First-principles data

| crystal | symmetry | functional | result |
|---|---|---|---|
| In5Sn2 | C2/m | r²SCAN | ε$_{2}$^inter(3 eV) 6.6; ε$_{2}$^inter(5 eV) 1.3 |
| orthorhombic VW$_{3}$Mo$_{8}$ | Immm, No. 71 | r²SCAN | ε$_{2}$^inter(3 eV) 24; ε$_{2}$^inter(5 eV) 24 |
| Heusler YAu2In | Fm-3m | r²SCAN | ε$_{2}$^inter(3 eV) 5.9; ε$_{2}$^inter(5 eV) 6.4 |
| orthorhombic YScIr$_{2}$ | Cmmm, No. 65 | r²SCAN | ε$_{2}$^inter(3 eV) 7.1; ε$_{2}$^inter(5 eV) 14 |
| orthorhombic Sr$_{2}$Ga$_{3}$Al | Fmmm, No. 69 | r²SCAN | ε$_{2}$^inter(3 eV) 16; ε$_{2}$^inter(5 eV) 6.0 |
| rhombohedral La$_{8}$AsP$_{3}$Se$_{4}$ | R$\bar{3}$m, No. 166 | r2SCAN+rVV10 | ε$_{2}$^inter(3 eV) 4.9; ε$_{2}$^inter(5 eV) 7.9 |
| Zr2RuGa8 | P4/mmm | r²SCAN | ε$_{2}$^inter(0.5 eV) 47; ε$_{2}$^inter(0.75 eV) 31; ε$_{2}$^inter(1 eV) 37; ε$_{2}$^inter(1.25 eV) 30; ε$_{2}$^inter(1.5 eV) 23; ε$_{2}$^inter(2 eV) 19 |
| Ag2GeP2 | I-42d | r²SCAN | ε$_{2}$^inter(3 eV) 20; ε$_{2}$^inter(5 eV) 10 |